We ran MACE-MPA-0 (machine-learned potential) on V7Co (Pm-3, cubic) and found that its unit cell volume is 102.1 Å³ and its number of formula units Z is 1. We ran DFT (PBEsol) on W3CrO12 (Cm, monoclinic) and found that its unit cell volume (Z = 2) is 435.9 Å³ and its volume per atom is 13.62 Å³. We ran r2SCAN meta-GGA on anatase-type tin dioxide and found that its cell volume V is 163.2 Å³, its number of formula units Z is 4 and its volume per atom is 13.60 Å³. When Li3Cu (Pm-3m) is calculated with r2SCAN meta-GGA, the volume of the conventional unit cell (Z = 1) is 60.64 Å³ and the volume per atom is 15.16 Å³. We ran MACE-MPA-0 (a learned potential that was trained on PBE), at its own relaxed structure and not DFT's on YGa (Cmcm, orthorhombic) and found that its volume of the conventional unit cell (8 atoms) is 192.7 Å³. When In6AlPSb6 (Imm2, orthorhombic) is calculated with SevenNet-0 (machine-learned potential), the unit-cell volume (28 atoms) is 948.1 Å³ and the volume per atom is 33.86 Å³. When magnesium metastannate (MgSnO3) (R3c, rhombohedral) is calculated with r2SCANh, the cell volume (hexagonal axes) is 330.3 Å³, the number of atoms in the cell is 30 and the volume per atom is 11.01 Å³. We ran PET-OMat-S (machine-learned potential) on Mn2MoN (R3m, rhombohedral) and found that its conventional cell volume (hexagonal axes) is 128.5 Å³, its number of formula units Z is 3 and its volume per atom is 10.71 Å³. We ran DFT-LDA on CdHgSSe (P2221) and found that its conventional cell volume (8 atoms) is 211.4 Å³. When Th2OsAg (P21/m, monoclinic) is calculated with r2SCAN meta-GGA, the unit-cell volume (Z = 2) is 203.2 Å³ and the volume per atom is 25.40 Å³. We ran r2SCAN meta-GGA on Fe4Ge (R-3m, rhombohedral) and found that its unit cell volume (hexagonal axes, Z = 3) is 180.2 Å³. We ran PBEsol+D3(BJ)-ATM on Na2SnS2Te (Imm2, orthorhombic) and found that its unit cell volume is 361.1 Å³, its number of formula units Z is 2 and its volume per atom is 30.09 Å³. We ran MACE-MPA-0 (machine-learned potential) on NiMgGe (P4/nmm, tetragonal) and found that its volume of the conventional unit cell is 96.36 Å³ and its number of atoms in the cell is 6. We ran DFT (PBEsol) on Cs2Ag2HfS4 (C222) and found that its unit cell volume is 501.2 Å³ and its number of formula units Z is 2. We ran r2SCAN meta-GGA on Co3Ni2 (P4/mmm, tetragonal) and found that its conventional cell volume (10 atoms) is 106.8 Å³ and its volume per atom is 10.68 Å³. We ran r2SCAN meta-GGA on cesium strontium iodide (CsSrI3) (Pnma, orthorhombic) and found that its cell volume (20 atoms) is 922.8 Å³.